DFT results

## IrCo₆Ag₅ intermetallic (Cmmm)
PBEsol+DMFT results
largest local d moment surviving at long times in the paramagnet: 1.802 μ_B
largest instantaneous d-electron local moment: 1.938 μ_B

## BaYCuTe₂Se (Cmcm)
r2SCAN and r2SCAN+rVV10 results
static k value: 14.5

## zirconia, Siᵢ diffusion, monoclinic, charge state +4
HSE06 results
remark: this method missed its lab check
(1 0 0) in-plane migration barrier: 2.37 eV

## germanium nitride (R3c)
r²SCAN results
ρ_calc: 5.23 g/cm^3
energy relative to the most stable decomposition products: 37 meV/atom
cohesive energy Ec: 4.49 eV per atom
lab value: Ge3N4 (phase not stated): density = 5.25 g/cm³ (300 K)

## Li2MgHfSe4 (P2/m)
r²SCAN results
density of states effective mass for electrons: 1.1 m0
conduction band effective density of states Nc at room temperature: 2.9e+19 cm^-3
gap to the next-higher conduction band: 1.55 eV
effective mass of a hole (m*h): 0.79 m0
hole density-of-states effective mass: 1.7 m0
300 K effective density of valence-band states NV: 5.4e+19 cm^-3

## Ti₂NbAu intermetallic (P4/mmm)
r²SCAN results
wavelength of the dip in reflectivity: 400 nm
dip reflectance: 50 %

## tetradymite (Bi2Te2S) (R-3m), interstitial H
r2SCAN+rVV10 with HSE06 band edges results
ε(+/0) − Ev: 0.78 eV
Ec − ε(+/0): 0.00 eV

## Zn₂GeN₂ (P3m1)
r²SCAN results
ρ_calc: 5.72 g/cm^3
energy relative to the most stable decomposition products: 384 meV/atom
cohesive energy Ec: 3.17 eV per atom
DOS at the Fermi level: 0.24 per eV per atom